Within a learned potential, quasi-harmonic to first order, at constant pressure, without any electrons' part, on a structure that the potential relaxed and DFT didn't, SnTi3 in Pm-3m, no. 221 is found to have a molar heat capacity Cp at 300 K using a machine-learning force field of 95.2 J/(mol K).
InPd in P6/mmm, no. 191 was studied in PBEsol+DMFT, where its γ equals 2.776 mJ/(mol K²).